{"compound": "CuNiSi2", "space_group": "P4_2/nmc, no. 137", "method": "r²SCAN", "net moment m per formula unit [μB]": 0.00}
{"compound": "V2LaBa2O7", "space_group": "I4/mmm, no. 139", "method": "r²SCAN", "net moment m per formula unit [μB]": 0.00}
{"compound": "ScCa3", "space_group": "P4/mmm, no. 123", "method": "r²SCAN", "net moment m per formula unit [μB]": 0.00}
{"compound": "MnSrF4", "space_group": "I4/mcm, no. 140", "method": "r²SCAN+rVV10", "remark": "other calculations of this phase find no net moment", "net moment m per formula unit [μB]": 5.00}
{"compound": "PbSb2O6-type calcium metaantimonate", "method": "GGA-PBEsol", "net moment m per formula unit [μB]": 0.00}
{"compound": "VRhS4", "space_group": "P2/m, no. 10", "method": "r²SCAN+rVV10", "remark": "the magnetic order is undecided", "net moment m per formula unit [μB]": 1.05}
{"compound": "Al2Mn7O10", "space_group": "P1, no. 1", "method": "r²SCAN+U", "net moment m per formula unit [μB]": 0.00}
{"compound": "Mg2La2Te5", "space_group": "Cmc2_1, no. 36", "method": "r²SCAN", "net moment m per formula unit [μB]": 0.00}
{"compound": "Mn2U2C3", "space_group": "C2/m, no. 12", "method": "r²SCAN", "net moment m per formula unit [μB]": 0.00}
{"compound": "Ni9Pt2Fe", "space_group": "Cmmm, no. 65", "method": "GGA-PBEsol", "remark": "another spin order may be lower", "net moment m per formula unit [μB]": 9.75}
{"compound": "Sc2CS", "space_group": "P6_3/mmc, no. 194", "method": "r²SCAN", "net moment m per formula unit [μB]": 0.00}
{"compound": "Ba3CoO5", "space_group": "I4/mcm", "method": "r²SCAN+U", "net moment m per formula unit [μB]": 0.00}
{"compound": "Co2Mg7O9", "space_group": "Fm-3m, no. 225", "method": "r²SCAN+U", "net moment m per formula unit [μB]": 0.00}
{"compound": "Sr2PO3F3", "space_group": "P1, no. 1", "method": "r²SCAN", "net moment m per formula unit [μB]": 0.00}
{"compound": "NbTaTe6", "space_group": "Amm2, no. 38", "method": "r²SCAN+rVV10", "net moment m per formula unit [μB]": 0.00}
{"compound": "Hf2TiSe4", "space_group": "C2/m", "method": "r²SCAN", "net moment m per formula unit [μB]": 0.00}
{"compound": "Bi2Zr3Sb", "space_group": "Cmcm, no. 63", "method": "r²SCAN+rVV10", "net moment m per formula unit [μB]": 0.00}
{"compound": "CrScO4", "space_group": "I4_1/amd, no. 141", "method": "r²SCAN", "net moment m per formula unit [μB]": 1.00}
{"compound": "In3La7Sr2N3", "space_group": "Cmmm, no. 65", "method": "GGA-PBE", "net moment m per formula unit [μB]": 0.00}
{"compound": "CsIO3", "space_group": "R3m", "method": "r²SCAN", "net moment m per formula unit [μB]": 0.00}
{"compound": "HfScSi", "space_group": "Fmmm, no. 69", "method": "r²SCAN", "net moment m per formula unit [μB]": 0.00}
{"compound": "ReN2H", "space_group": "P6_3mc, no. 186", "method": "r²SCAN+rVV10", "net moment m per formula unit [μB]": 0.00}
{"compound": "IrLuPo", "space_group": "F-43m, no. 216", "method": "r²SCAN+rVV10", "net moment m per formula unit [μB]": 0.00}
{"compound": "Mn3CrLiO8", "space_group": "P-1, no. 2", "method": "r²SCAN", "net moment m per formula unit [μB]": 0.00}